r2SCAN+D3(BJ) gives a 2D slab of ReSeTe (space group P-1, No. 2) (1L nanosheet) a cleavage energy of 0.40 J/m2.
rVV10 gives a 2D slab of SnSe₅ (space group C2/m, No. 12) (1L nanosheet) a cleavage energy of 0.41 J/m2.
rVV10 gives a sheet of LiH2N (space group C2/c) (1 layer) a cleavage energy of 0.23 J/m2.
HSE06+D3 predicts that a 2D slab of B₇N₄P₃ (space group Cm, No. 8) (number of layers: 2) has a cleavage energy of 0.28 J/m2.